First-principles data

When ZrTiO4 (Pbcn) is measured, the refractive index is 2.2 (film, at 500 nm). With DFT-r2SCAN, we obtain for triclinic ZrTiO4 (P1, #1) an electronic dielectric constant of 5.57, an ε_ion of 23.8, a real part of the refractive index of 2.36, a Δn of 0.149, a sub-bandgap reflectance of 0.164 and a high-frequency polarizability α∞ of 9.50 Å³ per formula unit. With DFT-r2SCAN, we obtain for orthorhombic N2H9InP2O8 (Fdd2, #43) a magnitude of the In quadrupole coupling constant of 78.9 MHz, a frequency of the uppermost In NQR line of 13.1 MHz, a principal EFG component Vzz at the P site of 1.64 ×10²¹ V/m² and a P-site field-gradient asymmetry parameter of 0.75. Calculations on cubic GaZr4S8 (F-43m, #216) with DFT-r2SCAN yield an imaginary dielectric function ε2 (interband only) at 0.5 eV of 25, an imaginary dielectric function ε2 (interband only) at 0.75 eV of 11, an imaginary dielectric function ε2 (interband only) at 1 eV of 7.0, an imaginary dielectric function ε2 (interband only) at 1.25 eV of 2.6, an imaginary dielectric function ε2 (interband only) at 1.5 eV of 1.2 and an imaginary dielectric function ε2 (interband only) at 2 eV of 0.72. With DFT-r2SCAN, we obtain for rhombohedral EuNpP2 (R-3m, #166) an absolute value of the spin moment μS at the Eu site (SOC included) of 6.55 μB, an absolute value of the spin moment μS at the Np site (SOC included) of 3.13 μB, an absolute value of the spin moment μS at the P site (SOC included) of 0.17 μB and a total spin moment (SOC included) of 9.85 μB per formula unit. With r²SCAN with the coupling to phonons, we obtain for tetragonal TiZnGa2 (P4/mmm, #123) a γ (r2SCAN, with SOC correction if any) of 2.94 mJ/(mol K²). Calculations on rhombohedral Li4AgCl5 (R3m, #160) with DFT-r2SCAN yield a lowest ω_opt(Γ) (< 0 if imaginary) of 19.13 1/cm, a one-third of the trace of the high-frequency dielectric tensor of 2.615, a directionally averaged long-wavelength refractive index of 1.617 and a birefringence n∥ − n⊥ relative to the optic axis of 0.001. Calculations on triclinic YPSe3S (P-1, #2) with r²SCAN+rVV10 shifted to the HSE06 gap yield a n (λ = 589 nm, E at 45° to c) of 2.56, an index of refraction at 589 nm along a principal axis tilted 42° from b of 2.66 and a n (λ = 589 nm, E at 9° to a) of 2.78. Calculations on tetragonal Fe3Co4Ga (P4/mmm, #123) with MACE-MPA-0 (machine-learned potential) yield a c44 of 147.4 GPa, a Voigt-Reuss-Hill Poisson ratio ν_VRH of 0.281, a longitudinal wave velocity of the polycrystalline aggregate of 6.439 km s⁻¹, a speed of sound (shear waves, polycrystal) of 3.557 km s⁻¹ and a Debye temperature from elastic constants of 518.8 K. With r²SCAN with spin–orbit coupling, we obtain for holes in MgTiIrGa (F-43m) (remark: The undoped crystal's own electrons and holes change the coefficient by 10 μV/K or more up to 10¹⁸ per cm³ at 900 K, and the second set's often at heavier doping and lower temperature too. Those values hang on the gap, and on giving electrons and holes the same relaxation time. HSE06 gives these bands a gap of 1.49 eV) a thermoelectric power (TEP) at 900 K with doping of 1e+18 per cubic centimetre of 534 μV/K, a thermoelectric power (TEP) at 900 K with doping of 1e+19 per cubic centimetre of 606 μV/K, a thermoelectric power (TEP) at 900 K with doping of 1e+20 per cubic centimetre of 417 μV/K and a thermoelectric power (TEP) at 900 K with doping of 1e+21 per cubic centimetre of 235 μV/K. Calculations on holes in antiperovskite Sr3GeO (Pnma, #62) with HSE06 with spin–orbit coupling yield a thermoelectric power (TEP) at room temperature with doping of 1e+18 per cubic centimetre of 383 μV/K, a thermoelectric power (TEP) at room temperature with doping of 1e+19 per cubic centimetre of 203 μV/K and a thermoelectric power (TEP) at room temperature with doping of 1e+20 per cubic centimetre of 88 μV/K. With mBJ, we obtain for BaMn2F6 (P-31m) a largest local magnetic moment (spin contribution) of 4.643 μB. With HSE06 with spin–orbit coupling, we obtain for negative charge carriers (e⁻) in trigonal Mg3Nb6O11 (P-3m1, #164) a maximum PF/τ at room temperature of 13 ×10¹⁰ W/(m K² s), a maximum PF/τ at 600 K of 23 ×10¹⁰ W/(m K² s) and a maximum PF/τ at 900 K of 28 ×10¹⁰ W/(m K² s). Calculations on hexagonal AuRh (P-6m2, #187) (on the lattice of IrRh) with DFT-PBEsol yield a lowest ω_opt(Γ) (< 0 if imaginary) of 94.33 1/cm. Calculations on TiNbGeC (P-6m2) with DFT-r2SCAN yield a plasma frequency ωp of 4.80 eV, an RMS Fermi velocity of 4.35 ×10⁵ m/s, a resistivity–mean free path product (ρλ) of 11.0 ×10⁻¹⁶ Ω m², a minimum plasma frequency of 3.55 eV, a largest principal value of ωp of 5.32 eV and a product of bulk resistivity and mean free path (ρ0λ) along the optimal axis of 9.05 ×10⁻¹⁶ Ω m². With DFT-r2SCAN, we obtain for a tetragonal PtSnO4(1 1 0) slab (I41md, #109) (outermost layer 2 O, subsurface PtSn) an energy of the lowest unoccupied surface state below the CBM of 0.54 eV and a direction-averaged surface stress (tensile positive) of 2.1 N/m. Calculations on 49.1HfO2-13.2Al2O3-12.6La2O3-25.2TiO2 glass (mol%) with r²SCAN+rVV10 (remark: a learned potential made the glass; this method failed its lab check; its conductivities tend to be low) yield an Allen–Feldman thermal conductivity κAF at T = 600 K of 0.980 W/(m·K). Calculations on anti-Ruddlesden–Popper Ba4As2O with r²SCAN+rVV10 yield an O 2p PDOS per atom integrated over occupied states of 5.3 and a centre of gravity of the occupied O 2p states with respect to the top of the valence band of -2.79 eV. Calculations on trigonal Sr3HfRu2O9 (P-3m1, #164) with DFT-HSE06 yield a calculated energy gap of 0.0 eV. Calculations on orthorhombic Au3Sb (Pmmn, #59) with DFT-r2SCAN yield an Au 5d partial density of states at the Fermi level per eV per Au atom of 0.10, a Sb 5s partial density of states at the Fermi level per eV per Sb atom of 0.046 and a Sb 5p partial density of states at the Fermi level per eV per Sb atom of 0.61. Calculations on NiPt3O6 (Cmmm) with GW (G₀W₀@r²SCAN) yield a quasiparticle weight at the valence band maximum of 0.72 and a QP renormalization factor Z_CBM of 0.69. Calculations on a native Sb interstitial (Sb_i) in monoclinic BiSb3Se6 (P21/m, #11) with DFT-HSE06 yield a (3+/+) thermodynamic transition level above the valence band edge of 0.65 eV and a (3+/+) thermodynamic transition level below the conduction band edge of 0.17 eV. Calculations on FePt3Ni8 (P2/m) with SevenNet-l3i5 (machine-learned potential) (remark: without LO-TO splitting) yield a highest optical phonon frequency at Γ of 254 1/cm. Calculations on cubic Mn3Si (Fm-3m, #225) with DFT-r2SCAN yield a modulus of rigidity of 81 GPa and a tensile modulus of 213 GPa. Calculations on TiMoB3 (Cmcm) with DFT-r2SCAN yield a Ti 3d PDOS per atom integrated over occupied states of 2.9, an EF-referenced center of mass of the occupied Ti 3d partial DOS of -3.36 eV, a Mo 4d PDOS per atom integrated over occupied states of 5.1, an EF-referenced center of mass of the occupied Mo 4d partial DOS of -3.78 eV, a B 2p PDOS per atom integrated over occupied states of 2.5 and an EF-referenced center of mass of the occupied B 2p partial DOS of -5.38 eV.